DFT results

AcZn2VN4 in I-42m | DFT-PBEsol | conventional cell volume (16 atoms) 207.3 Å³ | volume per atom 12.96 Å³
Hf3ZnN in Pm-3m | r²SCAN+rVV10 | conventional cell volume (Z = 1) 82.65 Å³
wurtzite InN | DFT-PBEsol | conventional cell volume (4 atoms) 62.00 Å³
CuAs3O8 in C2/m | r²SCAN+rVV10 | conventional cell volume 297.4 Å³ | number of atoms in the cell 24
InS in Pnnm | DFT-r2SCAN | conventional cell volume 219.5 Å³ | number of formula units Z 4
Pd2S in P42/nnm | DFT-r2SCAN | conventional cell volume (6 atoms) 109.2 Å³
FeCrO3 in R-3 | r²SCAN+U | conventional cell volume (hexagonal axes) 298.2 Å³ | number of formula units Z 6
RuCoSi4 in R-3m | DFT-PBEsol | conventional cell volume (hexagonal axes) 246.5 Å³ | number of atoms in the cell 18
Zr3TiW2Si4 in Amm2 | DFT-r2SCAN | conventional cell volume 329.7 Å³ | number of atoms in the cell 20 | volume per atom 16.48 Å³
L12 ZnPt3 | DFT-PBEsol | conventional cell volume 58.17 Å³ | number of formula units Z 1
V3Re5 in P4/mmm | DFT-r2SCAN | conventional cell volume 112.3 Å³ | number of atoms in the cell 8 | volume per atom 14.04 Å³
Nb6AlGaC2 in Amm2 | PET-OMat-S (machine-learned potential) | conventional cell volume 303.6 Å³ | number of formula units Z 2 | volume per atom 15.18 Å³
Sn3CO8 in C2 | SevenNet-0+D3(BJ) (machine-learned potential) | conventional cell volume 304.0 Å³ | number of formula units Z 2 | volume per atom 12.67 Å³
K2O2 in Cmce | rVV10 | conventional cell volume (Z = 4) 303.4 Å³
RuNiSi in F-43m | DFT (LDA) | conventional cell volume 158.7 Å³ | number of atoms in the cell 12
V5Ag in Cmmm | DFT-PBEsol | conventional cell volume (Z = 2) 162.7 Å³ | volume per atom 13.56 Å³